Simulation summary

Formula & Space group & Case & Functional & Remark & Result \\
\hline
rock-salt NaBr & Fm-3m & +1% uniaxial strain along [110] & GGA-PBEsol & - & m$_{h}$* (harmonic average over directions) 1.102 m_0; elastic strain energy 0.099 meV atom⁻¹; σ (uniaxial, tension positive) 0.267 GPa \\
triclinic In$_{3}$Ga$_{3}$Se$_{2}$STe$_{3}$ & P1 & - & r2SCAN meta-GGA & - & m$_{h}$* (harmonic average over directions) 0.288 m_0 \\
triclinic C$_{6}$Al$_{2}$Cl$_{10}$N$_{2}$S$_{4}$ & P$\bar{1}$ & under 1.5 GPa pressure & rVV10 & - & m$_{h}$* (harmonic average over directions) 2.861 m_0 \\
trigonal NaLi$_{2}$InP$_{2}$ & P$\bar{3}$m1 & - & r2SCAN meta-GGA & doubtful & m$_{h}$* (harmonic average over directions) 0.808 m_0 \\
tetragonal ordered NaLiS$_{0.5}$Se$_{0.5}$ & P4mm & - & AK13 & doubtful & m$_{h}$* (harmonic average over directions) 1.200 m_0 \\
Al4NP3 & R3m & - & optB88-vdW & - & m$_{h}$* (harmonic average over directions) 0.383 m_0 \\
K2PbSnAs2 & P3m1 & - & GGA-PBEsol & - & m$_{h}$* (harmonic average over directions) 0.335 m_0; VRH shear modulus G 15.48 GPa; E$_{Hill}$ 38.72 GPa; single-crystal elastic constant C11 52.68 GPa; single-crystal elastic constant C12 17.39 GPa \\
dolomite (CaMgC$_{2}$O$_{6}$) & - & +1.6% uniaxial strain parallel to [11$\bar{2}$0] & HSE06 hybrid DFT & doubtful & m$_{h}$* (harmonic average over directions) 3.745 m_0 \\
BiNbO4 & Cmc21 & +1% uniaxial strain along [010] & r2SCAN meta-GGA & - & m$_{h}$* (harmonic average over directions) 1.477 m_0; elastic strain energy 0.323 meV atom⁻¹; σ (uniaxial, tension positive) 1.113 GPa \\
tetragonal ordered KBaAs$_{0.5}$P$_{0.5}$ & P$\bar{4}$m2 & - & TASK & doubtful & m$_{h}$* (harmonic average over directions) 1.549 m_0 \\
orthorhombic C$_{12}$H$_{8}$O$_{4}$S$_{4}$ & C222$_{1}$ & (001)-plane biaxial strain: +2.4% & r²SCAN+D3(BJ)-ATM & doubtful & m$_{h}$* (harmonic average over directions) 9.164 m_0 \\
MgHgS2 & P-4m2 & - & DFT-LDA & - & m$_{h}$* (harmonic average over directions) 0.338 m_0 \\